1. BrIn5S5 [Pmn21]: r²SCAN+SOC Seebeck coefficient at zero doping and T = 900 K -130 μV/K
2. BaCaMgP2 [Cmc21]: HSE06+SOC thermopower S (undoped, a direction, 900 K) -699 μV/K, thermoelectric power of the undoped crystal parallel to the b axis at 900 K -348 μV/K, Seebeck coefficient Sc of the undoped material at 900 K 425 μV/K